Within HSE06+D3(BJ), As1 P1 Sc2 Se8 (P1, no. 1) is found to have a calculated E<sub>g</sub> (direct) of 0.955 eV.

C<sub>14</sub>H<sub>4</sub>S<sub>12</sub> (P2<sub>1</sub>, no. 4) was studied in DD-r²SCANH, where its calculated E<sub>g</sub> (direct) equals 3.026 eV.

Within HSE06 hybrid DFT, ZnC<sub>4</sub>H<sub>4</sub>SeS<sub>3</sub> (P1, no. 1) (under 2 GPa) is found to have a calculated E<sub>g</sub> (direct) of 2.929 eV.

CdAl4As4S (R3m) (+0.75% biaxial strain in the (0001) plane) was studied in HSE06 hybrid DFT, where its calculated E<sub>g</sub> (direct) equals 2.387 eV.

Bi1 In1 S6 Sb2 (R3m, no. 160) was studied in DFT-LDA, where its calculated E<sub>g</sub> (direct) equals 0.273 eV.

Within PBE0@PBE, O6 Te1 W1 (Cmmm, no. 65) (ε<sub>biax</sub> = +0.8% in the (100) plane) is found to have a calculated E<sub>g</sub> (direct) of 3.417 eV.

Within r2SCAN meta-GGA, ordered Mg<sub>0.5</sub>Cd<sub>0.5</sub>I (P6<sub>3</sub>/mmc, no. 194) is found to have a calculated E<sub>g</sub> (direct) of 1.964 eV.

Within SCAN, Cd1 K1 S4 Sn1 Tl1 (I222, no. 23) is found to have a calculated E<sub>g</sub> (direct) of 2.933 eV.

Within HSE06 hybrid DFT, Hf1 S5 Se3 Sn3 (R3m, no. 160) is found to have a calculated E<sub>g</sub> (direct) of 1.133 eV and a directionally averaged hole effective mass (harmonic mean) of 0.537 m_0.

Within HSE06 hybrid DFT, Ge5 Mg2 O8 Zn1 (P4mm, no. 99) (under 1 GPa) is found to have a calculated E<sub>g</sub> (direct) of 1.932 eV and a median of the energy distribution of optical transitions of 6.823 eV.

Within r2SCAN meta-GGA, Ba1 Cu1 Lu1 S2 Te1 (Cmcm, no. 63) is found to have a calculated E<sub>g</sub> (direct) of 0.810 eV.

Ag1 Se2 Y1 (C2, no. 5) (using the YAgS<sub>2</sub> cell parameters) was studied in rSCAN, where its calculated E<sub>g</sub> (direct) equals 2.177 eV.

H6 La1 Na1 Ru1 (F-43m, no. 216) was studied in HSE06 hybrid DFT, where its calculated E<sub>g</sub> (direct) equals 3.912 eV.

Within HSE06 hybrid DFT, Au2SiSe2S (Cmc21) (remark: doubtful: it relaxed to a cell whose proportions differ from the given one's by over 8%) is found to have a calculated E<sub>g</sub> (direct) of 2.632 eV and a directionally averaged hole effective mass (harmonic mean) of 0.832 m_0.

ordered In<sub>0.5</sub>Al<sub>1.5</sub>S<sub>0.5</sub>Te<sub>2.5</sub> (Cm, no. 8) was studied in DFT-LDA, where its calculated E<sub>g</sub> (direct) equals 0.805 eV.

Within HSE06 hybrid DFT, Pb5 Se6 Sr1 (C2/m, no. 12) (using the SrCa<sub>5</sub>Se<sub>6</sub> cell parameters) is found to have a calculated E<sub>g</sub> (direct) of 1.146 eV.